First-principles data

Crystal; Space group; Functional; Result; lab value
C17H19N; P-1; r²SCAN+rVV10; energy separation between the two highest valence bands 0.00 eV; -
tetragonal Mn2B; -; r2SCAN meta-GGA; "G-modulus 175 GPa; Young's modulus (Y) 413 GPa; Poisson's coefficient ν 0.18; theoretical density 7.30 g/cm^3; bulk modulus of elasticity 216 GPa; AU 0.15"; density 7.2 g/cm³ (CuAl2 type, directly measured, not X-ray, direct density measurement)
orthorhombic CaNbO3; -; r2SCAN meta-GGA; bulk elastic modulus 179 GPa; -
half-Heusler ZrNiSn; F-43m; r2SCAN meta-GGA; "largest squared electromechanical coupling factor for thickness-shear vibration 0.0 %; highest transverse thin-film piezoelectric coefficient e31,f 0.10 C m⁻²; maximum thin-film energy harvesting figure of merit 0.05 GPa"; -